First-principles data

compound, space group, theory, remark, formation energy [eV/atom]
cubic Ca₂ScRuO₆, Fm3̄m, HSE06, not the ground state, -2.48
monoclinic TlNbO₄, P2/c, LDA, doubtful: it includes the strain energy of another functional's geometry, -2.21
Fe4NiPt3, I4/mmm, PBEsol, -, -0.16
orthorhombic Ca₂CuO₃, Immm, r2SCAN, -, -2.42